DFT results

Crystal, Symmetry, Functional, Result
Cu3NiCr8S16, R3m, r2SCAN, unit cell volume (hexagonal axes) 1425 Å³; number of formula units Z 3
RuIr2Si2, P-3m1, r2SCAN, unit cell volume 69.95 Å³; number of formula units Z 1; volume per atom 13.99 Å³
BBaIr₂P, "I4mm, #107", r2SCAN+D3(BJ)-ATM, unit cell volume 185.1 Å³; number of atoms in the cell 10
Cl₄Hf₂SeTe₃, "Cm, #8", r2SCAN+D3(BJ), unit cell volume 552.8 Å³; number of atoms in the cell 20
Al₃C₅Hf₃, "P6₃/mmc, #194", SevenNet-0 (machine-learned potential), unit cell volume 263.8 Å³; number of atoms in the cell 22
Au₈Cu, "I4/mmm, #139", r2SCAN, unit cell volume (18 atoms) 304.9 Å³
CoLa₂RhSi₆, "Amm2, #38", PBEsol, unit cell volume (20 atoms) 339.6 Å³
AlMn₄Zn₃, "Im3̄m, #229", PBEsol, unit cell volume (16 atoms) 202.0 Å³
B₂BeO₆Sn, "R3̄, #148", r2SCAN, "unit cell volume (hexagonal axes, 30 atoms) 254.1 Å³"
Ag16Be7PdGe8S32, C2, r2SCAN, unit cell volume (Z = 2) 2554 Å³; volume per atom 19.95 Å³
Ga5AlP6, P3m1, PET-OMat-S (machine-learned potential), unit cell volume 250.8 Å³; number of formula units Z 1; volume per atom 20.90 Å³
Cu₂GaSnSr, "Imm2, #44", PET-MAD-S 1.6 (machine-learned potential), unit cell volume (10 atoms) 203.2 Å³
NpBi2, Cmce, PBEsol, unit cell volume 687.1 Å³; number of formula units Z 8
OsSb₂, "Pnnm, #58", PET-MAD-S 1.6 (machine-learned potential), unit cell volume (Z = 2) 131.0 Å³
NaSrZnBi, Imm2, r2SCAN+D4, unit cell volume (Z = 2) 235.0 Å³
AgGaS2, Pmn21, PBEsol, unit cell volume 171.8 Å³; number of atoms in the cell 8
GaMn₂Y₂, "Cmmm, #65", MACE-MPA-0 (machine-learned potential), unit cell volume 203.1 Å³; number of formula units Z 2; volume per atom 20.31 Å³
S₆Si₂Ti, "P3̄1m, #162", vdW-DF2, unit cell volume (Z = 1) 170.9 Å³
Hg2Sb3I, C2/c, r2SCAN+rVV10, unit cell volume (24 atoms) 780.5 Å³
GeO₄Si, "P1, #1", MACE-MPA-0 (machine-learned potential), unit cell volume 196.3 Å³; number of formula units Z 2; volume per atom 16.35 Å³
Pb6SeTe5, P-3m1, MACE-MPA-0 (machine-learned potential), unit cell volume (12 atoms) 414.0 Å³
O₃PbTi, "Imma, #74", PBEsol, unit cell volume 260.6 Å³; number of formula units Z 4; volume per atom 13.03 Å³
Cs2CoS2F, P-3m1, r2SCAN, unit cell volume (Z = 1) 132.7 Å³
SrCa3Sn2O8, Amm2, rigid-ion Morse (force field), unit cell volume 393.0 Å³; number of formula units Z 2; volume per atom 14.04 Å³